Simulation summary

[PET-OMat-S (machine-learned potential)] Ti4RhCu [P4/mmm]: softest optical mode frequency at q = 0 (negative if unstable) = 105.2 cm^-1
[DFT-r2SCAN] Al4N3P [P3m1], at 3 GPa: softest optical mode frequency at q = 0 (negative if unstable) = 109.3 cm^-1
[DFT-PBEsol] Mg2CdZn2Te5 [I-4m2]: softest optical mode frequency at q = 0 (negative if unstable) = 32.76 cm^-1, relative permittivity εr (electronic contribution, averaged over directions) = 7.457, lattice thermal conductivity at 300 K, averaged over x, y and z = 5.386 W/m·K, lattice thermal conductivity perpendicular to the c axis at 300 K = 6.258 W/m·K, Tr(κL)/3 at 300 K with zero isotopic mass variance = 5.513 W/m·K, directionally averaged long-wavelength refractive index = 2.731
[SevenNet-l3i5 (machine-learned potential)] MnFeAl [I4mm] (remark: doubtful: it relaxed to a cell whose proportions differ from the given one's by over 8%): softest optical mode frequency at q = 0 (negative if unstable) = 161.4 cm^-1
[DFT-PBEsol] Ga4PAsSb2 [Pmm2]: softest optical mode frequency at q = 0 (negative if unstable) = 54.15 cm^-1
[BLYP] Mg2FeH6 [Fm-3m], +6.75% shear strain between [110] and [001]: softest optical mode frequency at q = 0 (negative if unstable) = -243.3 cm^-1
[DFT-PBEsol] Na2TeO3 [P321]: softest optical mode frequency at q = 0 (negative if unstable) = -49.05 cm^-1, relative permittivity εr (electronic contribution, averaged over directions) = 3.181, directionally averaged long-wavelength refractive index = 1.784, birefringence n∥ − n⊥ relative to the optic axis = -0.102
[HISS] La7In [Fm-3m]: softest optical mode frequency at q = 0 (negative if unstable) = -25.83 cm^-1
[DFT-r2SCAN] Cs5CuO2Te [P4/mmm], at 0.5 GPa: softest optical mode frequency at q = 0 (negative if unstable) = 34.95 cm^-1
[r²SCAN+rVV10] SrIn2I4 [C2/m], -2.4% biaxial strain in the (010) plane, other dimensions held: softest optical mode frequency at q = 0 (negative if unstable) = 27.66 cm^-1
[DFT (LDA)] ordered ScAl0.5Ga0.5 [Fm-3m]: softest optical mode frequency at q = 0 (negative if unstable) = 189.6 cm^-1
[DFT-HSE06] YNi2Si2 [I4/mmm], +1% biaxial strain in the (110) plane: softest optical mode frequency at q = 0 (negative if unstable) = 128.0 cm^-1
[r²SCAN+D3(BJ)-ATM] C7H5As [Pc]: softest optical mode frequency at q = 0 (negative if unstable) = 18.55 cm^-1, relative permittivity εr (electronic contribution, averaged over directions) = 3.107, directionally averaged long-wavelength refractive index = 1.763
[rVV10] CdPSeS2 [C2/m]: softest optical mode frequency at q = 0 (negative if unstable) = 13.59 cm^-1
[DFT-PBEsol] Zr2TiPt3GeSi2 [Imm2], +0.75% shear strain between [010] and [001]: softest optical mode frequency at q = 0 (negative if unstable) = 93.98 cm^-1, relative permittivity εr (electronic contribution, averaged over directions) = 17.31, directionally averaged long-wavelength refractive index = 4.160
[EAM (force field)] CoCu [Amm2]: softest optical mode frequency at q = 0 (negative if unstable) = 119.3 cm^-1
[DFT-PBEsol] RbNaMg2As2 [P4mm], on the lattice of KNaMg2As2: softest optical mode frequency at q = 0 (negative if unstable) = 85.40 cm^-1
[DFT-HSE06] HfNiP [P-6m2], +2.4% biaxial strain in the (0001) plane: softest optical mode frequency at q = 0 (negative if unstable) = 137.2 cm^-1
[DFT-PBEsol] VTiSiC3 [P3m1], +3.6% shear strain between [11-20] and [1-100]: softest optical mode frequency at q = 0 (negative if unstable) = 95.89 cm^-1
[PET-MAD-S 1.6 (machine-learned potential)] Cu2Al2Se3Te [C2]: softest optical mode frequency at q = 0 (negative if unstable) = 55.42 cm^-1
[DFT-r2SCAN] In2AlN3 [P3m1]: softest optical mode frequency at q = 0 (negative if unstable) = 71.96 cm^-1, lattice thermal conductivity at 300 K, averaged over x, y and z = 56.14 W/m·K, lattice thermal conductivity perpendicular to the c axis at 300 K = 62.30 W/m·K, lattice thermal conductivity in the c direction at 300 K = 43.83 W/m·K, Tr(κL)/3 at 300 K with zero isotopic mass variance = 56.56 W/m·K
[SevenNet-0 (machine-learned potential)] IrSbP [P21/c]: softest optical mode frequency at q = 0 (negative if unstable) = 47.79 cm^-1
[optB88-vdW] Ba2PbF6 [Immm], +1.6% biaxial strain in the (010) plane: softest optical mode frequency at q = 0 (negative if unstable) = 51.97 cm^-1
[DFT-PBEsol] CrNbWN3 [P3m1] (remark: not the ground state; doubtful): softest optical mode frequency at q = 0 (negative if unstable) = 130.9 cm^-1